First-principles data

crystal, symmetry, system, theory, result, experiment
K2MgZrS4, P2/m, -, PBE, density 2.85 g/cm³; energy above competing phases 16 meV/atom; cohesive energy 4.18 eV/atom, -
Sr2AlSbO6, I4/m, -, r2SCAN, density 5.94 g/cm³; energy above competing phases -28 meV/atom; cohesive energy 5.46 eV/atom, -
La2Ru3Ga, R-3m, -, PBEsol, density 9.82 g/cm³; states at Fermi level 1.18 per eV per atom, -
Mn4Ni7Cu2Ge3, R3m, -, r2SCAN, density 8.44 g/cm³; energy above competing phases 51 meV/atom; cohesive energy 4.27 eV/atom; states at Fermi level 0.64 per eV per atom, -
KY2CuSe4, Cmcm, -, PBE, density 4.75 g/cm³; energy above competing phases -10 meV/atom; cohesive energy 4.44 eV/atom, -
PtBe, Pm-3m, -, r2SCAN, density 14.96 g/cm³; cohesive energy 5.50 eV/atom; states at Fermi level 0.406 per eV per atom, -
Fe2BeAl, Fm-3m, non-spin-polarized, r2SCAN, density 5.98 g/cm³; cohesive energy 3.98 eV/atom; states at Fermi level 1.528 per eV per atom, -
Na3AlH6 (sodium aluminum hexahydride), P21/c, -, r2SCAN, density 1.52 g/cm³; energy above competing phases -13 meV/atom; cohesive energy 2.35 eV/atom, density 1.455 g/cm³
Rb3Cu3P2, R-3m, -, r2SCAN, density 4.11 g/cm³; energy above competing phases -49 meV/atom; cohesive energy 2.97 eV/atom, -
vacancy-ordered double perovskite rubidium hexabromoplatinate, -, -, r2SCAN+rVV10, density 5.07 g/cm³; energy above competing phases -129 meV/atom; cohesive energy 3.04 eV/atom, -
CsNbI3, P63/mmc, -, PBE, density 4.91 g/cm³; energy above competing phases 138 meV/atom; cohesive energy 3.12 eV/atom, -
Ta5WPt2, P-4m2, -, PBE, density 17.81 g/cm³; cohesive energy 7.86 eV/atom; states at Fermi level 1.24 per eV per atom, -